Calculated properties

Within MACE-MPA-0 (machine-learned potential), beta-NaFeO2-type magnesium silicon nitride is found to have a volume of the unit cell (16 atoms) of 173.8 Å³.